PBEsol run on Ba1 F6 V1 (R-3m, No. 166) finished: lowest optical phonon at the zone centre (negative if imaginary) = 19.66 cm⁻¹
PET-OMat-S (machine-learned potential) run on B2 Co2 Sm1 (I4/mmm, No. 139) finished: volume = 12.5 Å³/atom
r2SCAN run on Be1 Co1 Pt4 (P4/mmm, No. 123) finished: formation energy = -0.37 eV/atom
r2SCAN run on Fe1 Ir1 La2 Si4 (Amm2, No. 38) finished: density = 7.09 g/cm³